A tin dopant on a gallium site (Sn_Ga) in Ga3O3(PO4) in R3m, no. 160 was studied in r2SCAN with HSE06 band edges, where its number of unpaired electrons (q = +1) equals 0.00, its number of unpaired electrons (q = 0) equals 1 and its number of unpaired electrons (q = -1) equals 0.00.
Within r2SCAN with HSE06 band edges, In vacancy in LiInMo3O8 in P3m1 is found to have a number of unpaired electrons (q = -2) of 1 and a number of unpaired electrons (q = -3) of 0.00.
Within r2SCAN with HSE06 band edges, a boron dopant on a carbon site (B_C) in 24R-SiC (site 3a at 0 0 0.24) is found to have a number of unpaired electrons (q = +1) of 0.00, a number of unpaired electrons (q = 0) of 1 and a number of unpaired electrons (q = -1) of 0.00.
Within r2SCAN with HSE06 band edges, an oxygen dopant on a phosphorus site (O_P) in zinc-blende BP in F-43m, no. 216 is found to have a number of unpaired electrons (q = +1) of 0.00, a number of unpaired electrons (q = 0) of 1 and a number of unpaired electrons (q = -1) of 0.00.